Computed values

Calculations on holes in the valence band of BeO (No. 216) with r²SCAN+SOC yield a highest power factor over relaxation time (300 K) of 30 ×10¹⁰ W/(m K² s), a highest power factor over relaxation time (600 K) of 72 ×10¹⁰ W/(m K² s) and a highest power factor over relaxation time (900 K) of 110 ×10¹⁰ W/(m K² s).
Calculations on GaAl4AsSb4 (Imm2) with optPBE-vdW yield a hole mass (harmonic mean over directions) of 0.150 m_e.
Calculations on amorphous HZO (Zr:Hf = 63:37) with r²SCAN+rVV10 (remark: a learned potential made the glass) yield a density of 7.02 g/cm³.
Calculations on ordered GaSe0.75S0.25 (No. 1) (Cm order with 39% unlike pairs) with r²SCAN+D3(BJ) yield a volume of 23.8 Å³/atom.
With HSE06, we obtain for a (001)-oriented surface of stannite InZn2CuS4 (No. 121) (a half layer of Zn termination above 2 S, from the bulk band edges) a surface electron affinity of 3.56 eV.
With r²SCAN, we obtain for VCuSb (I4/mmm) a volume of 16.8 Å³/atom.
Calculations on Pu3Rb2AsO12 (No. 1) with r²SCAN yield an energy above hull of 96 meV/atom, a cohesive energy of 5.04 eV/atom, a density of 6.23 g/cm³ and a formation energy with spin-orbit coupling of -2.433 eV/atom.
With r²SCAN+rVV10, we obtain for RaThAs2 (R-3m) a nearest neighbours (Th–As) of 3.02 Å and a nearest neighbours (Ra–As) of 3.42 Å.
Calculations on AlN(10-10) [P63mc] covered by LiCl(100) [Fm-3m] with r²SCAN+rVV10 with HSE06 band edges yield a valence offset (film less substrate) of -1.85 eV and a conduction offset (film less substrate) of 0.399 eV.
With r²SCAN, we obtain for V3Se (No. 121) (remark: the magnetic order is undecided) a magnetic moment of 0.09 μB/atom.
Calculations on Cd2Pb3Te5 (No. 166) with r²SCAN yield a formation energy of -0.46 eV/atom.
With HSE06, we obtain for a randomly mixed alloy of LaVxY1−xO3 (x = 0.5) (No. 62) a calculated band gap of 2.87 eV.
With r²SCAN+rVV10 with HSE06 band edges, we obtain for P-3m1 PtSe2(0001) on Fm-3m Na2Te(111) (remark: this method failed a lab check: a barrier's change between two metals on one substrate) an electron barrier of 2.38 eV and a hole barrier of 0.342 eV.
With r²SCAN, we obtain for SnSc4C2Se (No. 187) a shear modulus of 76.1 GPa, a Young's modulus of 185 GPa, a Poisson ratio of 0.22, a density of 4.79 g/cm³, a hydrostatic bulk modulus of 109 GPa and a universal anisotropy index of 0.04.
With r²SCAN, we obtain for V4CuLiO12 (No. 5) a hole mass (at 20° from the normal to the bc plane) of 2.1 m_e, a hole mass (along b) of 3.0 m_e and a hole mass (at 20° from c) of 9.4 m_e.
Calculations on a Zn-site vacancy in ordered Mg0.5Zn0.5Te (No. 115) with r²SCAN+rVV10 with HSE06 band edges (remark: further charges may be stable) yield a zero phonon line (electron capture at charge -1) of 1.40 eV, a relaxation energy (electron capture at charge -1) of 0.37 eV, a mean phonon energy (electron capture at charge -1) of 22 meV, a lower bound on the Huang Rhys factor (electron capture at charge -1) of 17.1, a classical barrier to nonradiative capture (electron capture at charge -1) of 0.71 eV and an emission peak if radiative (electron capture at charge -1) of 1.03 eV.
With r²SCAN with HSE06 band edges, we obtain for interstitial Be in Be2PN3 (Cmc21) a unpaired electrons (charge +2) of 0.00, a unpaired electrons (charge 0) of 0.00 and a unpaired electrons (charge -1) of 1.
With optB88-vdW, we obtain for a (110)-oriented surface of InPtY2 (No. 123) (10.0 Å film) a density of states within about 0.2 eV of the Fermi level of 0.693 states/eV per atom.
With PET-OMat-S (machine-learned potential), we obtain for CsCP (No. 160) a volume of 42.6 Å³/atom.
With N12-SX, we obtain for antifluorite Mg2Ge (No. 225) a calculated band gap of 0.30 eV. When it is measured, the band gap is 0.57 eV.
Calculations on GeSiS3 (No. 14) with r²SCAN yield an electronic permittivity by r2SCAN of 5.85.
With r²SCAN, we obtain for GaV11 (No. 71) a log moment slope with log volume of 6.39 and a hydrostatic bulk modulus of 144 GPa.
Calculations on V4Ag2CaO12 (No. 125) with r²SCAN (remark: without LO-TO splitting) yield a highest zone-center phonon of 941 cm-1.
With r²SCAN, we obtain for Sc5Sn3 on 6H-SiC(000-1) an interface energy of 1.37 J/m².
With r²SCAN, we obtain for NbTi3Cu3O12 (No. 148) a log moment slope with log volume of 0.90 and a hydrostatic bulk modulus of 226 GPa.
With AM05, we obtain for rock-salt ZrN (-0.8% biaxial strain in the (111) plane) a lowest optical phonon at the zone centre (negative if imaginary) of 505.8 cm⁻¹.
With HSE06+SOC, we obtain for holes in Li7TaO6 (R3) a Seebeck coefficient at 300 K (doping 1e+18 per cm³) of 586 μV/K, a Seebeck coefficient at 300 K (doping 1e+19 per cm³) of 389 μV/K, a Seebeck coefficient at 300 K (doping 1e+20 per cm³) of 203 μV/K and a Seebeck coefficient at 300 K (doping 1e+21 per cm³) of 82 μV/K.
With r²SCAN+U, we obtain for a (010)-oriented surface of NiBa2TeO6 (No. 12) a surface energy of 0.96 J/m2.
Calculations on the H self-interstitial in RuMg2LiH7 (No. 194) (in equilibrium with the phases into which the crystal would decompose) with r²SCAN with HSE06 band edges yield a formation energy with Fermi level in mid gap of 0.72 eV.
Calculations on RhIrSrO6 (No. 149) with PBEsol yield a transverse speed of sound in a polycrystal of 2.388 km/s and an elastic Debye temperature of 333.9 K.
Calculations on Ca2Si5N8 (No. 9) with HSE06 yield an electronic permittivity of 3.92, a refractive index of 1.98, a birefringence of 0.026, a reflectance below the gap of 0.108 and an electronic polarisability of 21.2 Å³ per formula unit.
With r²SCAN+rVV10, we obtain for ReSrN3 (No. 14) a calculated band gap of 1.80 eV.